First-principles data

Task: estimate the r²SCAN+rVV10 result for Ba2Mg(O2)3 (C2/c).
Answer: E$_f$ -1.97 eV atom⁻¹

Q: What does HSE06 give for half-Heusler SnPtTi?
A: The theoretical energy band gap is 1.48 eV.

Q: What does r²SCAN give for Cu$_3$LiO$_4$ (Pm$\bar{3}$n)?
A: The calculated density is 5.71 g/cc, the E$_{hull}$ (compound itself excluded from the hull) is 44 meV per atom, the cohesive energy (E$_{coh}$) is 4.06 eV atom⁻¹ and the total density of states (TDOS) at E$_F$ is 0.29 per eV per atom.

Q: What does PBE give for In$_2$AgNi$_3$ (P$\bar{6}$m2)?
A: The theoretical energy band gap is 0.00 eV.

Q: What does r²SCAN give for PdFe$_3$Cu$_2$O$_8$ (R$\bar{3}$m)?
A: The E$_f$ is -1.12 eV atom⁻¹.

Q: What does PBE give for ZrO$_2$ (Pnma)?
A: The calculated density is 5.60 g/cc, the E$_{hull}$ (compound itself excluded from the hull) is 21 meV per atom and the cohesive energy (E$_{coh}$) is 7.55 eV atom⁻¹.
When ZrO2 (monoclinic, P21/c) is measured, the density is 5.7 g/cm³ (given as specific gravity) and the cohesive energy is 7.562 eV per atom (0 K).

Q: What does RPBE give for a (001) slab of TlPt$_4$As$_4$P$_2$ (Cc)?
A: The adsorption energy of atomic carbon at the GGA-RPBE level is 3.67 eV, the energy of adsorption of CH$_3$ (GGA-RPBE) is 0.14 eV and the RPBE adsorption energy of C relative to that of CH$_3$ is 3.53 eV.

Q: What does HSE06 give for BiKRb$_2$F$_6$ (C2/m) (remark: without LO-TO splitting)?
A: The ω$_{max}$(Γ) is 438 cm⁻¹.

Q: What does MACE-MPA-0+D3(BJ) (machine-learned potential) give for YAlN2 (P3m1) (-3% biaxial strain in the (0001) plane)?
A: The cell volume per atom is 13.6 Å³ per atom.

Q: What does r²SCAN give for Ir$_2$KSi$_2$ (I4/mmm)?
A: The net spin moment is 0.00 μB/atom.

Task: estimate the PET-MAD-S 1.6+D3(BJ) (machine-learned potential) result for a two-dimensional structure of beta-GaSe (P6$_3$/mmc) (4 monolayers).
Answer: cleavage energy E$_{cl}$ 0.31 J m-2

Task: estimate the r²SCAN+rVV10 result for Pt$_3$Cs$_2$Po$_4$ (C2/m).
Answer: E$_f$ -0.52 eV atom⁻¹

Q: What does r²SCAN give for CdI$_2$O$_6$ (P2$_1$)?
A: The static dielectric constant is 7.5.

Task: estimate the LDA result for NiRu$_3$ (P$\bar{6}$m2).
Answer: theoretical energy band gap 0.00 eV

Q: What does PBE+D4 give for Li$_3$NaCl$_4$ (Pm$\bar{3}$m)?
A: The formation energy referenced to the Fm$\bar{3}$m phases of LiCl and NaCl is 35.38 meV per atom.

Task: estimate the PBE result for InNi$_2$Zr$_2$Sb (I$\bar{4}$2d).
Answer: theoretical energy band gap 0.45 eV

Task: estimate the r²SCAN result for BiLiSiO$_5$ (Cc).
Answer: calculated density 5.28 g/cc, E$_{hull}$ (compound itself excluded from the hull) 93 meV per atom and cohesive energy (E$_{coh}$) 4.78 eV atom⁻¹

Task: estimate the r²SCAN result for SnLi$_8$Si (P4/m).
Answer: calculated density 2.00 g/cc, E$_{hull}$ (compound itself excluded from the hull) 22 meV per atom, cohesive energy (E$_{coh}$) 2.36 eV atom⁻¹ and total density of states (TDOS) at E$_F$ 0.12 per eV per atom

Q: What does r²SCAN+rVV10 give for CuHf$_5$Te$_2$ (I4/mcm)?
A: The cell volume per atom is 20.0 Å³ per atom.

Task: estimate the r²SCAN+rVV10 result for GaSiBr$_3$ (P2$_1$/m).
Answer: theoretical energy band gap 0.98 eV

Q: What does r²SCAN give for LiAgGe2Te3 (Cm)?
A: The theoretical direct band gap is 0.85 eV.

Task: estimate the r²SCAN+U result for Co$_2$Li$_5$F$_{12}$ (P312).
Answer: calculated density 3.57 g/cc

Q: What does HSEsol give for CdKP (P$\bar{6}$m2)?
A: The E$_f$ is -0.38 eV atom⁻¹.

Task: estimate the perturbation theory (r²SCAN) result for WTiK$_2$N$_4$ (I$\bar{4}$) (temperature: 300, bands: hse06, carriers: holes, doping: 19).
Answer: electronic dielectric constant supplied to AMSET 5.9